Calculated properties

r²SCAN predicts that Al1 Fe1 Zr1 in Imma, orthorhombic has a mean formation energy of a set of vacancies of 2.61 eV.

r²SCAN predicts that Co1 Fe1 Ni3 in Cmcm, orthorhombic has a mean formation energy of a set of vacancies of 1.74 eV.

r²SCAN predicts that Ti4WGe3 in I4/mcm has a mean formation energy of a set of vacancies of 2.05 eV.

r²SCAN predicts that Ga1 Li4 Pd3 in Immm, orthorhombic has a mean formation energy of a set of vacancies of 0.68 eV.

r²SCAN gives DyNiSi2 in Cmcm a mean formation energy of a set of vacancies of 1.85 eV.